First-principles data

compound; symmetry; theory; result
Na₆WP₄; #186; r²SCAN; unit cell volume (22 atoms) 514.1 Å³
CaMnS₂; #15; r²SCAN+rVV10; "unit cell volume 320.6 Å³; number of formula units Z 4"